Computed values

At the HSE06+SOC level, hole carriers in olivine-type AsLiMgO$_4$ shows a Seebeck coefficient at 900 K and a carrier concentration of 1e+18 cm⁻³ of 792 μV K⁻¹, a Seebeck coefficient at 900 K and a carrier concentration of 1e+19 cm⁻³ of 594 μV K⁻¹, a Seebeck coefficient at 900 K and a carrier concentration of 1e+20 cm⁻³ of 396 μV K⁻¹ and a Seebeck coefficient at 900 K and a carrier concentration of 1e+21 cm⁻³ of 204 μV K⁻¹.
According to r2SCAN+SOC, hole carriers in PbC$_4$NH$_5$S$_2$ (P$\bar{1}$) has a Seebeck coefficient at 900 K and a carrier concentration of 1e+18 cm⁻³ of 715 μV K⁻¹, a Seebeck coefficient at 900 K and a carrier concentration of 1e+19 cm⁻³ of 517 μV K⁻¹, a Seebeck coefficient at 900 K and a carrier concentration of 1e+20 cm⁻³ of 319 μV K⁻¹ and a Seebeck coefficient at 900 K and a carrier concentration of 1e+21 cm⁻³ of 122 μV K⁻¹.
At the r2SCAN+SOC level, hole carriers in K$_4$Na$_2$O$_6$Te (P2$_1$/c) (remark: The holes are so heavy that they may hop rather than move in bands, which the calculation assumes) shows a Seebeck coefficient at 900 K and a carrier concentration of 1e+18 cm⁻³ of 862 μV K⁻¹, a Seebeck coefficient at 900 K and a carrier concentration of 1e+19 cm⁻³ of 663 μV K⁻¹, a Seebeck coefficient at 900 K and a carrier concentration of 1e+20 cm⁻³ of 465 μV K⁻¹ and a Seebeck coefficient at 900 K and a carrier concentration of 1e+21 cm⁻³ of 266 μV K⁻¹.
At the r2SCAN+SOC level, conduction electrons in GaInO$_5$Zn$_2$ (P6$_3$/mmc) shows a Seebeck coefficient at 900 K and a carrier concentration of 1e+18 cm⁻³ of -458 μV K⁻¹, a Seebeck coefficient at 900 K and a carrier concentration of 1e+19 cm⁻³ of -266 μV K⁻¹ and a Seebeck coefficient at 900 K and a carrier concentration of 1e+20 cm⁻³ of -106 μV K⁻¹.
According to HSE06+SOC, holes in UO2(SeO3) (P21/m) has a Seebeck coefficient at 900 K and a carrier concentration of 1e+18 cm⁻³ of 779 μV K⁻¹, a Seebeck coefficient at 900 K and a carrier concentration of 1e+19 cm⁻³ of 581 μV K⁻¹, a Seebeck coefficient at 900 K and a carrier concentration of 1e+20 cm⁻³ of 383 μV K⁻¹ and a Seebeck coefficient at 900 K and a carrier concentration of 1e+21 cm⁻³ of 191 μV K⁻¹.
According to r2SCAN+SOC, hole carriers in CaMg$_5$Se$_6$ (C2/m) has a Seebeck coefficient at 900 K and a carrier concentration of 1e+18 cm⁻³ of 700 μV K⁻¹, a Seebeck coefficient at 900 K and a carrier concentration of 1e+19 cm⁻³ of 502 μV K⁻¹, a Seebeck coefficient at 900 K and a carrier concentration of 1e+20 cm⁻³ of 307 μV K⁻¹ and a Seebeck coefficient at 900 K and a carrier concentration of 1e+21 cm⁻³ of 138 μV K⁻¹.
According to r2SCAN+SOC, holes in SrCu4As2 (R-3m) (remark: The undoped crystal's own electrons and holes change the coefficient by 10 μV/K or more up to 10²¹ per cm³ at 300 K, up to 10²¹ at 600 K and up to 10²¹ at 900 K, and the second set's often at heavier doping and lower temperature too. Those values, of which some even have their sign reversed, hang on the overlap, and on giving electrons and holes the same relaxation time. r2SCAN can close a real gap. HSE06 gives these bands no gap) has a Seebeck coefficient at 900 K and a carrier concentration of 1e+18 cm⁻³ of -19 μV K⁻¹, a Seebeck coefficient at 900 K and a carrier concentration of 1e+19 cm⁻³ of -19 μV K⁻¹, a Seebeck coefficient at 900 K and a carrier concentration of 1e+20 cm⁻³ of -19 μV K⁻¹ and a Seebeck coefficient at 900 K and a carrier concentration of 1e+21 cm⁻³ of -11 μV K⁻¹.
At the r2SCAN+SOC level, conduction electrons in isokite (CaFMgO$_4$P) shows a Seebeck coefficient at 900 K and a carrier concentration of 1e+18 cm⁻³ of -551 μV K⁻¹, a Seebeck coefficient at 900 K and a carrier concentration of 1e+19 cm⁻³ of -354 μV K⁻¹ and a Seebeck coefficient at 900 K and a carrier concentration of 1e+20 cm⁻³ of -169 μV K⁻¹.